Q: What does rVV10 give for monoclinic MgWO4 (magnesium tungstate) (space group C2/c)?
A: The electron effective mass is 2.19 electron masses.

Q: What does r2SCAN+rVV10 shifted to the HSE06 gap give for C22H30FeO4 (space group P-1)?
A: The onset of direct absorption at 1 per μm is 5.64 eV, the calculated onset above band gap is 0.51 eV, the onset of direct absorption at 10 per μm is 6.51 eV, the direct absorption at 589 nm is 0.00 per μm and the efficiency of an ideal solar cell 0.5 μm thick by direct absorption is 0.0 %.

Task: estimate the DFT (r2SCAN) result for tetragonal AlCuFe2 (space group I4/mmm).
Answer: reflectance (450 nm) 50 %, reflectance (550 nm) 55 %, reflectance (633 nm) 60 % and reflectance (650 nm) 61 %

Task: estimate the r2SCAN+U result for rhombohedral MnO12S3Ti (space group R3c).
Answer: magnetic moment 0.00 μB per atom

Task: estimate the DFT (r2SCAN) result for orthorhombic Ag2BiGaS4 (space group Pmn21).
Answer: field gradient Vzz (Ga) 3.17 ×10²¹ V/m², field gradient's asymmetry (Ga) 0.98, quadrupole coupling size (Ga) 13.1 MHz and highest NQR line (Ga) 7.53 MHz

Q: What does hybrid DFT (HSE06) give for NaMgAsO4 (space group I-4) (at 20 GPa)?
A: The volume is 11.3 Å³ per atom.

Q: What does DFT (r2SCAN) give for CaLaRhGa (space group Amm2)?
A: The volume is 24.9 Å³ per atom.

Q: What does hybrid DFT (HSE06) give for triclinic Ba8N24TeW7 (space group P1)?
A: The energy above competing phases is 207 meV/atom.

Q: What does DD-RSH-CAM give for a P(In) center in tetragonal AlInP2 (space group P-4m2)?
A: The zero phonon line (electron capture at charge +2) is 1.25 eV, the relaxation energy (electron capture at charge +2) is 0.25 eV, the mean phonon energy (electron capture at charge +2) is 35 meV, the lower bound on the Huang Rhys factor (electron capture at charge +2) is 7.2, the classical barrier to nonradiative capture (electron capture at charge +2) is 1.00 eV and the emission peak if radiative (electron capture at charge +2) is 1.00 eV.

Task: estimate the r2SCAN+rVV10 result for monoclinic BiCuO2 (space group P21/m).
Answer: energy above hull 63 meV/atom, cohesive energy 4.09 eV/atom, density 8.05 g/cm³ and formation energy with spin-orbit coupling -0.893 eV/atom

Task: estimate the DFT (r2SCAN) result for orthorhombic GaIrV (space group Cmcm) (remark: The state that began with all its spins parallel has lost its moments, and lies 33 meV per spin above this order in r2SCAN, which is far less than parallel spins do in the model. So its spins don't follow the model, and none of these values can be relied on).
Answer: mean spins with what they induce (V) 1.14 μB

Task: estimate the DFT (r2SCAN) result for hexagonal GeMnNb (space group P-62m).
Answer: calculated band gap 0.00 eV